Calculated properties

crystal & space group & theory & result \\
\hline
CaNi$_{4}$Sn$_{2}$Y & P-6m2, #187 & DFT (r2SCAN) & ΔE$_{hull}$ 68 meV per atom; cohesive energy 4.32 eV atom⁻¹; DOS at the Fermi level 0.62 per eV per atom; bare Sommerfeld coefficient 11.68 mJ/(mol K²); density 6.72 g cm⁻³; formation energy with SOC -0.402 eV atom⁻¹ \\
Pd6Au5Sn & Immm & DFT (r2SCAN) & ΔE$_{hull}$ 5 meV per atom; cohesive energy 3.99 eV atom⁻¹; DOS at the Fermi level 0.25 per eV per atom; bare Sommerfeld coefficient 7.1 mJ/(mol K²); density 14.7 g cm⁻³; formation energy with SOC -0.243 eV atom⁻¹ \\
BiBrO$_{2}$Sr & Cmcm, #63 & DFT (r2SCAN) & molar heat capacity at constant volume at 50 K 41.0 J/(mol K); molar heat capacity at constant volume at 100 K 69.0 J/(mol K); molar heat capacity at constant volume at 200 K 97.5 J/(mol K); molar heat capacity at constant volume at 298 K 109.5 J/(mol K); molar heat capacity at constant volume at 600 K 120.5 J/(mol K); molar heat capacity at constant volume at 1000 K 123.0 J/(mol K) \\
C$_{16}$H$_{12}$N$_{2}$O$_{2}$ & P-1, #2 & r²SCAN+rVV10 & 50 K vibrational entropy 32 J/(mol K); 100 K vibrational entropy 90 J/(mol K); 200 K vibrational entropy 186 J/(mol K); 298 K vibrational entropy 278 J/(mol K); 600 K vibrational entropy 547 J/(mol K); 1000 K vibrational entropy 832 J/(mol K) \\
FeGaAl & I4mm & PBEsol+DMFT & γ 1.461 mJ/(mol K²) \\
Y2NiAl3 & P63/mmc & DFT (r2SCAN) & ΔE$_{hull}$ 57 meV per atom; cohesive energy 4.50 eV atom⁻¹; DOS at the Fermi level 0.71 per eV per atom; bare Sommerfeld coefficient 9.96 mJ/(mol K²); density 4.68 g cm⁻³ \\
CrPt$_{3}$Rh$_{2}$ & Fddd, #70 & DFT (r2SCAN) & ΔE$_{hull}$ 34 meV per atom; cohesive energy 5.42 eV atom⁻¹; DOS at the Fermi level 1.15 per eV per atom; bare Sommerfeld coefficient 16.32 mJ/(mol K²); density 16.14 g cm⁻³; formation energy with SOC -0.188 eV atom⁻¹ \\
BaBi$_{2}$Sr$_{2}$ & P-3m1, #164 & r²SCAN+rVV10 & 50 K vibrational entropy 59.5 J/(mol K); 100 K vibrational entropy 127.5 J/(mol K); 200 K vibrational entropy 208.5 J/(mol K); 298 K vibrational entropy 257.0 J/(mol K); 600 K vibrational entropy 343.5 J/(mol K); 1000 K vibrational entropy 407.0 J/(mol K) \\
GdPd$_{2}$Si & Pnma, #62 & DFT (r2SCAN) & ΔE$_{hull}$ 0.0 meV per atom; cohesive energy 5.18 eV atom⁻¹; DOS at the Fermi level 0.40 per eV per atom; bare Sommerfeld coefficient 3.76 mJ/(mol K²); density 9.28 g cm⁻³ \\
S$_{5}$SeSr$_{6}$ & C2/m, #12 & r²SCAN+rVV10 & molar heat capacity at constant volume at 50 K 90 J/(mol K); molar heat capacity at constant volume at 100 K 199 J/(mol K); molar heat capacity at constant volume at 200 K 268 J/(mol K); molar heat capacity at constant volume at 298 K 284 J/(mol K); molar heat capacity at constant volume at 600 K 295 J/(mol K); molar heat capacity at constant volume at 1000 K 298 J/(mol K) \\
Fe$_{5}$GdP$_{3}$ & Pnma, #62 & DFT (r2SCAN) & ΔE$_{hull}$ 21 meV per atom; cohesive energy 4.77 eV atom⁻¹; DOS at the Fermi level 0.48 per eV per atom; bare Sommerfeld coefficient 10.08 mJ/(mol K²); density 7.26 g cm⁻³ \\
antifluorite lithium sulfide (Li2S) & - & DFT (r2SCAN) & molar heat capacity at constant volume at 50 K 4.8 J/(mol K); molar heat capacity at constant volume at 100 K 23.1 J/(mol K); molar heat capacity at constant volume at 200 K 51.0 J/(mol K); molar heat capacity at constant volume at 298 K 62.4 J/(mol K); molar heat capacity at constant volume at 600 K 71.4 J/(mol K); molar heat capacity at constant volume at 1000 K 73.5 J/(mol K) \\